First-principles data

Ta2CrB2 (P4/mbm)
functional: phonons alone in r²SCAN, at 300 K
electronic mean free path ℓ at T = 300 K calculated with r²SCAN: 10.1 nm

ScV2MoC3H (R3m, rhombohedral)
functional: phonons alone in r²SCAN, at 300 K
electronic mean free path ℓ at T = 300 K calculated with r²SCAN: 2.6 nm